S5SnSr4 in No. 139 by PBEsol (remark: doubtful) → direction-averaged optical dielectric constant 8.183, n∞ (orientational average) 2.861
TlCu2InCl6 in R-3 by PBEsol (remark: doubtful) → direction-averaged optical dielectric constant 4.227, n∞ (orientational average) 2.056
Cs4HITe in No. 107 by PBEsol → direction-averaged optical dielectric constant 3.691, n∞ (orientational average) 1.921, double refraction (ne − no) -0.020
rock salt burnt lime in No. 225, external pressure of 12 GPa by r2SCAN → direction-averaged optical dielectric constant 3.573, n∞ (orientational average) 1.890, double refraction (ne − no) 0.000; vs experiment: CaO (NaCl type, Fm-3m) at ambient pressure: electronic permittivity = 3.28; CaO (cubic, Fm-3m) at ambient pressure: refractive index = 1.837 (293 K)
ilmenite-type magnesium metagermanate by r²SCAN+D3(BJ) → direction-averaged optical dielectric constant 3.380, n∞ (orientational average) 1.838, double refraction (ne − no) -0.081; vs experiment: MgGeO3 (phase not stated): refractive index = 1.741 (at 589 nm, least principal value)
CdNaSe2Tl in No. 12 by PBEsol (remark: doubtful) → direction-averaged optical dielectric constant 7.998, n∞ (orientational average) 2.828
Li2S3Si in No. 36, external pressure of 8 GPa by SOGGA11 → direction-averaged optical dielectric constant 4.732, n∞ (orientational average) 2.175
KNbO3 in Amm2, +2.4% biaxial strain in the (001) plane, other dimensions held by LDA → direction-averaged optical dielectric constant 5.241, n∞ (orientational average) 2.289; vs experiment: unstrained KNbO3 (Amm2): electronic permittivity = 4.5 (single crystal, at 1060 nm, square of refractive index at 1.06 um), refractive index = 2.33 (at 633 nm)
BaCa2O6Sr3 in No. 12 by r²SCAN+D3(BJ) → direction-averaged optical dielectric constant 3.616, n∞ (orientational average) 1.901
Ba2MgS2Br2 in I4/mmm by r2SCAN → direction-averaged optical dielectric constant 3.957, n∞ (orientational average) 1.989, double refraction (ne − no) -0.024
rutile tin(IV) oxide in No. 136 by PBEsol (remark: doubtful) → direction-averaged optical dielectric constant 4.636, n∞ (orientational average) 2.153; vs experiment: electronic permittivity = 4.1 (approximate value), refractive index = 2 (at 589 nm)
SrAlGaTe4 in I222 by PBEsol (remark: doubtful) → direction-averaged optical dielectric constant 9.150, n∞ (orientational average) 3.025